Computed values

rhombohedral CmTlPo$_2$ in R$\bar{3}$m
functional: r2SCAN+rVV10
average Bader charge of Cm: 1.55 e
mean Bader charge on thallium atoms: 0.43 e
mean Bader charge on polonium atoms: -0.99 e

monoclinic Sr$_3$In$_2$Sn$_2$ in C2/m
functional: r²SCAN
mean imaginary part of the interband dielectric function from 800 to 2500 nm: 13